DFT results

In2TeS4 (C2/m)
functional: HSE06+D3
unit cell volume: 383.3 Å³
number of atoms in the cell: 14
volume per atom: 27.38 Å³

HgZn6O7 (C2/m)
functional: DFT-PBE
unit-cell volume: 313.3 Å³
number of atoms in the cell: 28
volume per atom: 11.19 Å³

Ca3Fe2W2O12 (Pm)
functional: r2SCAN+U
unit-cell volume: 227.2 Å³
number of atoms in the cell: 19

CoPtNi6 (P-6m2)
functional: hybrid DFT (HSE06)
remark: doubtful: the cell isn't fully relaxed
conventional cell volume: 97.48 Å³
number of formula units Z: 1
volume per atom: 12.18 Å³

lead pyrophosphate (P-1)
functional: DFT (r2SCAN)
conventional cell volume: 621.7 Å³
number of formula units Z: 4
volume per atom: 14.13 Å³

Sc4WRu5 (P4/mmm)
functional: PET-MAD-S 1.6 (machine-learned potential)
unit-cell volume (10 atoms): 160.7 Å³

MoGa (Pnma)
functional: r2SCAN-L
cell volume (Z = 4): 122.8 Å³
volume per atom: 15.35 Å³

KCu2HfBr8 (P-1)
functional: r2SCAN+U+rVV10
cell volume V (12 atoms): 358.2 Å³